{"compound": "YSc5Au6", "space_group": "No. 71", "method": "r2SCAN", "formation energy relative to the convex hull [meV atom⁻¹]": 19, "energy of cohesion [eV atom⁻¹]": 4.59, "density of states at the Fermi level [per eV per atom]": 0.63, "Sommerfeld parameter γ from the bare DOS at EF [mJ/(mol K²)]": 18.0, "ρ [g/cc]": 10.36, "formation enthalpy with spin-orbit coupling [eV atom⁻¹]": -0.890}
{"compound": "Nb2Fe3Ni", "space_group": "P63/mmc", "method": "r2SCAN", "formation energy relative to the convex hull [meV atom⁻¹]": 15, "energy of cohesion [eV atom⁻¹]": 5.33, "density of states at the Fermi level [per eV per atom]": 0.93, "Sommerfeld parameter γ from the bare DOS at EF [mJ/(mol K²)]": 13.14, "ρ [g/cc]": 8.59}